r2SCAN+U run on Y2NiRuO6 in P21/c finished: elastic constant (C44) = 93.7 GPa, elastic constant (C55) = 56.8 GPa, elastic constant (C66) = 76.9 GPa, elastic constant (C15) = -10.9 GPa, elastic constant (C25) = 5.9 GPa, elastic constant (C35) = -0.9 GPa
r2SCAN+rVV10 run on C16H24B2P2 in P-1 finished: electron density of states mass = 2.8 m_e, effective density of conduction states at 300 K = 1.1e+20 per cm³, distance to the next conduction band = 0.34 eV, hole mass = 2.7 m_e, hole density of states mass = 3.4 m_e, effective density of valence states at 300 K = 1.5e+20 per cm³
r2SCAN run on chalcopyrite InLiTe2 in I-42d, no. 122 (remark: signs depend on the cell's orientation) finished: second-harmonic coefficient (d14) = 46.0 pm/V
r2SCAN run on Sn9Mg2Sr3 in Immm, no. 71 finished: states at the Fermi level per eV per atom of its element (Sr 4d) = 0.29, states at the Fermi level per eV per atom of its element (Sn 5s) = 0.081, states at the Fermi level per eV per atom of its element (Sn 5p) = 0.39